zinc orthotellurate in R3 / SevenNet-l3i5 (machine-learned potential) / unit-cell volume (hexagonal axes, Z = 3) 337.5 Å³ / volume per atom 11.25 Å³
CoPrSi in P4/nmm / PET-OMat-S (machine-learned potential) (remark: doubtful: it relaxed to a cell whose proportions differ from the given one's by over 8%) / unit-cell volume 117.0 Å³ / number of atoms in the cell 6 / volume per atom 19.50 Å³
3R-MoS2 in R3m / r2SCAN+rVV10 / unit-cell volume (hexagonal axes) 162.3 Å³ / number of atoms in the cell 9
CoTiO3 in R3c / r2SCAN meta-GGA / unit-cell volume (hexagonal axes, Z = 6) 305.1 Å³
orthorhombic bismuth niobate / r2SCAN+rVV10 / unit-cell volume 330.2 Å³ / number of atoms in the cell 24
Ta2PdSi2 in Immm / MACE-MPA-0 (machine-learned potential) / unit-cell volume (Z = 2) 148.5 Å³ / volume per atom 14.85 Å³
Nb12MnBi3O36 in P1 / r2SCAN meta-GGA / unit-cell volume (52 atoms) 669.8 Å³
LaK2RbCl6 in R3 / MACE-MPA-0 (machine-learned potential) / unit-cell volume (hexagonal axes) 1123 Å³ / number of atoms in the cell 30
ReWS2Se2 in P3m1 / optB88-vdW / unit-cell volume (Z = 1) 117.8 Å³
AlGa2InP4 in Cm / SevenNet-0 (machine-learned potential) / unit-cell volume 354.3 Å³ / number of formula units Z 2
Ga3NPAs in P3m1 / GGA-PBEsol / unit-cell volume (Z = 1) 107.3 Å³
SiO2 in C2221 / r2SCAN meta-GGA / unit-cell volume (Z = 8) 357.7 Å³
Nb5Be2Si in I4/mcm / GGA-PBEsol / unit-cell volume 471.4 Å³ / number of formula units Z 4
SnNbS4 in C2/m / r2SCAN+D3(BJ) / unit-cell volume (12 atoms) 260.8 Å³ / volume per atom 21.73 Å³
Ba3Sb2As2 in Fdd2 / r2SCAN+rVV10 / unit-cell volume 2045 Å³ / number of formula units Z 8
Mn2SeS in P4/nmm / r2SCAN meta-GGA / unit-cell volume 183.0 Å³ / number of formula units Z 2